Within r2SCAN+rVV10, the silver indium gallium telluride Ag2InGaTe4 in I-42m (at 300 K) is found to have a cubic force at classical thermal amplitudes (% of harmonic) of 23, a percentage of the inverse lifetime of heat-carrying phonons due to four-phonon collisions of 30 and a coherence contribution to lattice thermal conductivity in percent of 7.
Within HSE, scandium tantalate in C2/c (-2.4% biaxial strain in the (001) plane) is found to have a lowest ω_opt(Γ) (< 0 if imaginary) of 127.1 cm-1.
LaRhGeO in P4/nmm was studied in r²SCAN, where its germanium electric field gradient (Vzz) equals -2.21 ×10²¹ V/m², its EFG asymmetry (Ge) equals 0.00, its unsigned quadrupole coupling constant (QCC) of Ge equals 10.5 MHz, its highest Ge NQR frequency equals 1.75 MHz, its oxygen electric field gradient (Vzz) equals 0.59 ×10²¹ V/m² and its EFG asymmetry (O) equals 0.00.
Within r2SCAN with HSE06 band edges, a Li-for-Cd substitution in sodium cadmium oxide Na14Cd2O9 in P-3 (remark: further charges may be stable) is found to have a ZPL energy for electron capture by the 0 charge state of 1.24 eV, a relaxation energy for electron capture in charge state 0 of 0.82 eV, a ⟨ħω⟩ (e⁻ capture, initial q = 0) of 42 meV, a lower limit on the Huang–Rhys factor for electron capture by a center of charge 0 of 19.6 and a classical ΔEb for nonradiative electron capture at charge 0 of 0.05 eV.
Fe2PdP4O14 in P21/c was studied in HSE, where its magnitude of the largest Fe magnetic moment within atomic spheres equals 4.07 μB.
Within r2SCAN+U, trirutile V2LiF6 is found to have a DOS(EF) of 0.25 per eV per atom.
Fd-3m TiW (100) [bcc (100)] grown on Pm-3m SrTl (100) was studied in r2SCAN+rVV10, where its ideal work of separation (W_sep) equals 2.33 J/m^2, its shortest film–substrate distance equals 2.80 Å and its work function difference (film minus the substrate) equals -0.13 eV.
PuNaFr2At6 in Fm-3m was studied in r2SCAN+rVV10, where its volume magnetization μ0M equals 0.12 T.
KMgAsO4·6H2O in Pmn21 was studied in r2SCAN+rVV10 shifted to the HSE06 gap, where its threshold energy for direct absorption of 1 per micrometer equals 6.72 eV, its calculated absorption onset energy minus bandgap equals 0.75 eV, its threshold energy for direct absorption of 10 per micrometer equals 7.19 eV, its direct optical absorption coefficient α at λ = 589 nm equals 0.00 per μm and its η_max of an ideal 0.5 μm thick solar cell (direct transitions only) equals 0.0 %.
an Al4GaAsSb4(11-20) slab in R3m (6.4 Å film) was studied in HISS, where its calculated lowest direct bandgap equals 0.937 eV.
Within r2SCAN with HSE06 band edges, a missing Mg atom in MgSiAsP in Cc (remark: further charges may be stable) is found to have a no-phonon line energy for hole trapping by the defect in charge state -2 of 0.99 eV, a lattice reorganization energy λ (h⁺ capture, initial q = -2) of 0.16 eV, an average phonon energy for hole capture in charge state -2 of 30 meV, a lower-bound Huang-Rhys factor for capture of a hole by the defect with charge -2 of 5.2, a classical barrier for nonradiative hole capture in charge state -2 of 1.12 eV and a free-to-bound emission peak (radiative hole capture, initial q = -2) of 0.84 eV.
Within HSE, Sn4S2SeTe in P4mm (on the lattice of Pb4S2SeTe) is found to have a calculated bandgap energy of 0.46 eV.
Ba2RhO3F in P4/nmm was studied in r²SCAN, where its ΔHf equals -2.47 eV per atom.
LuScNb2O8 in I-4m2 (on the lattice of LuScV2O8) was studied in r²SCAN, where its lowest ω_opt(Γ) (< 0 if imaginary) equals -100.2 cm-1.
Within r²SCAN, the magnesium palladium phosphide Mg3Pd7P4 in C2/m is found to have an ε2^inter(3 eV) of 11 and an ε2^inter(5 eV) of 6.2.
Within HSE, a Ga-for-Hf substitution in melt-quenched amorphous O66.67Hf33.33 (mean over sites) (remark: this method failed its lab check; a learned potential made the glass) is found to have a Hubbard correlation energy U_eff of the center with charge -2 of -1.34 eV.
the titanium cobalt silicide TiCoSi in Pnma (+1% uniaxial strain along [100]) was studied in vdW-DF3-opt2, where its average DOS within approximately ±0.4 eV of the Fermi level equals 0.758 states/eV per atom.
Within r2SCAN+rVV10, Pmn21 TaIrTe4 (001) grown on P63/mmc Ta4AlC3 (0001) is found to have an ideal work of separation (W_sep) of 1.64 J/m^2, a shortest film–substrate distance of 2.67 Å and a work function difference (film minus the substrate) of -0.62 eV.
Ge (110) contacted by VSi2 was studied in r²SCAN, where its interfacial energy equals 1.60 J/m^2.
Within r2SCAN+rVV10, the barium silver selenide BaAg2Se2 in I41/amd is found to have a calculated bandgap energy of 2.23 eV.
Mg6MnRh5 in Cmmm was studied in r²SCAN, where its N_3d(EF) of Mn in states/(eV·Mn atom) equals 0.28 and its N_4d(EF) of Rh in states/(eV·Rh atom) equals 0.35.
Within r²SCAN, intermetallic CaPtIn3 in Pnma is found to have a N_3d(EF) of Ca in states/(eV·Ca atom) of 0.23, a N_5d(EF) of Pt in states/(eV·Pt atom) of 0.14, a N_5s(EF) of In in states/(eV·In atom) of 0.038 and a N_5p(EF) of In in states/(eV·In atom) of 0.24.
Within r²SCAN, intermetallic FeCoPd2 in P4/mmm is found to have a NN Co–Pd separation of 2.66 Å and a NN Fe–Pd separation of 2.66 Å.
Within r2SCAN+rVV10, intermetallic Sr4Au2Bi5 in P2/m is found to have a daylight transmittance of a 10 nm film of 36 %, a hyperbolic window width of 0.00 eV and a mean ε2 over 800–2500 nm (interband only, no Drude term) of 28.
sodalite-type Ga3Na4Ge3O12Cl was studied in r2SCAN + spin-orbit coupling, where its valence-band spin splitting Δv equals 0.00 meV and its conduction-band spin splitting Δc equals 0.00 meV.
Within r²SCAN, intermetallic Zr4Ru2Rh in R-3m is found to have a N_4d(EF) of Zr in states/(eV·Zr atom) of 0.49, a N_4d(EF) of Ru in states/(eV·Ru atom) of 0.23 and a N_4d(EF) of Rh in states/(eV·Rh atom) of 0.14.
the calcium cobalt oxide CaCo3O6 in Cmcm was studied in r²SCAN, where its theoretical density equals 4.71 g/cm³, its energy above the convex hull of competing phases equals -23 meV atom⁻¹, its energy of cohesion equals 5.07 eV per atom and its electronic density of states at the Fermi level N(EF) equals 0.23 per eV per atom.
Ti3AlC in Pm-3m was studied in r²SCAN, where its n(Ti 3d) per atom summed over filled states equals 2.9, its band center ε_3d − EF of occupied Ti states equals -2.22 eV, its n(Al 3p) per atom summed over filled states equals 2.6, its band center ε_3p − EF of occupied Al states equals -2.47 eV, its n(C 2p) per atom summed over filled states equals 3.4 and its band center ε_2p − EF of occupied C states equals -3.87 eV.
NbCoSn in F-43m (at 600 K) was studied in r²SCAN, where its 50% thermal conductivity accumulation frequency equals 97 cm-1 and its 90% thermal conductivity accumulation frequency equals 195 cm-1.
Within HISS, the iridium aluminum germanide Ir5Al4Ge in P4/mmm is found to have a calculated bandgap energy of 0.00 eV.
Within r²SCAN, CaNiGaSi in R3m is found to have a DOS(EF) of 0.38 per eV per atom.
intermetallic Ca2PdSn2 in C2/m was studied in r²SCAN, where its G-modulus equals 28.8 GPa, its Young's modulus equals 73.9 GPa, its Poisson's ratio equals 0.29, its theoretical density equals 5.46 g/cm³, its bulk modulus (K) equals 57.1 GPa and its Ranganathan–Ostoja-Starzewski anisotropy index equals 0.16.